Calculated properties

## CoInO2(TeO3) [P2_1/c, monoclinic]
r2SCAN+U+rVV10 results
largest site-resolved magnetic moment: 2.95 Bohr magnetons
μ_0M_s: 0.00 T
energy by which FM order is favored over the best competing order: -15 meV per magnetic atom

## LiMoN2 [R3m, rhombohedral]
DFT (r2SCAN) results
remark: the magnetic order is undecided
largest site-resolved magnetic moment: 0.12 Bohr magnetons
μ_0M_s: 0.09 T
absolute value of the spin polarization at EF: 32 %
energy by which FM order is favored over the best competing order: 2 meV per magnetic atom

## Ni2InGaO5 [Cmcm]
r2SCAN+U results
largest site-resolved magnetic moment: 1.68 Bohr magnetons
μ_0M_s: 0.00 T
energy by which FM order is favored over the best competing order: -7 meV per magnetic atom

## RhVS3 [R-3, rhombohedral]
r2SCAN+rVV10 results
largest site-resolved magnetic moment: 1.49 Bohr magnetons
μ_0M_s: 0.00 T
energy by which FM order is favored over the best competing order: -82 meV per magnetic atom

## TiNbO4 [Pc, monoclinic]
r2SCAN+U results
largest site-resolved magnetic moment: 0.65 Bohr magnetons
μ_0M_s: 0.00 T
energy by which FM order is favored over the best competing order: -4.7 meV per magnetic atom

## NaSm2IrO6 [P21/c]
DFT (r2SCAN) results
remark: 4f moments left out; the magnetic order is undecided
largest site-resolved magnetic moment: 0.86 Bohr magnetons
μ_0M_s: 0.18 T
energy by which FM order is favored over the best competing order: -4 meV per magnetic atom

## ordered Sr0.5Ca0.5VO3 [Pmc2_1, orthorhombic]
DFT (r2SCAN) results
remark: the magnetic order is undecided
largest site-resolved magnetic moment: 0.80 Bohr magnetons
μ_0M_s: 0.21 T
absolute value of the spin polarization at EF: 100 %
energy by which FM order is favored over the best competing order: 2 meV per magnetic atom

## TaSe2 [P-6m2]
r2SCAN+D4 results
remark: the magnetic order is undecided
largest site-resolved magnetic moment: 0.41 Bohr magnetons
μ_0M_s: 0.14 T
absolute value of the spin polarization at EF: 38 %
energy by which FM order is favored over the best competing order: 1 meV per magnetic atom